Computed values

According to hybrid DFT (HSE06), Ti2YO5 (Cc) has a mean altermagnetic splitting in HSE06 of 0.030 eV.
According to a study of an altermagnet's splitting in HSE06 (with r²SCAN+U's k-mesh correction), FeMnF6 (C2/c) (remark: from a coarse k-mesh) has a mean altermagnetic splitting in HSE06 of 0.116 eV.